Nb2SrO5 [#141], wavelength: 633, thickness: 10 | PBEsol, for the best-conducting or the mean polarisation | lowest plasmon energy (best-conducting or mean polarization) 2.19 eV
ThCs2O3 [#193] | r2SCAN+rVV10 | net magnetic moment μ 0.0 μB/atom
alpha-Hf, +2% equibiaxial strain in (0001), other strain components zero | PET-OMat-S (machine-learned potential) | total energy per atom referenced to zero strain 12.93 meV atom⁻¹ | average in-plane normal stress (+ tensile, − compressive) 4.456 GPa
Al2NiCu [#225] | DFT (PBEsol) | D(E) averaged from about 0.2 eV below to about 0.2 eV above E_F 0.226 states/eV per atom | average band velocity magnitude at E_F 10.37 10⁵ m/s | polycrystalline shear modulus in the Voigt-Reuss-Hill approximation 66.93 GPa | polycrystalline Young's modulus (Hill) 175.3 GPa | elastic tensor component C11 191.8 GPa | elastic tensor component C12 134.7 GPa
Tl3AsSe3 [#160] | HSE06 hybrid DFT | calculated smallest direct gap 1.02 eV; vs measured: band gap = 1.3 eV
argutite (GeO2), under biaxial strain of -3% in the (001) plane | RPBE | CBM effective mass 0.18 m_0
IrCoSr2O6 [#12] | r2SCAN+U | D_calc 6.93 g/cm³ | energy relative to the most stable decomposition products 35 meV atom⁻¹ | density of states at the Fermi energy 0.36 per eV per atom
ScYS2 [#187] | linear response in r2SCAN | λ_e-ph 0.31